First-principles data

monoclinic Hf2Zr3C5 in C2/m by r2SCAN -> minimum interatomic distance 2.324 Å
monoclinic TlHfSe2Cl in P21/m by HSE06 -> minimum interatomic distance 2.413 Å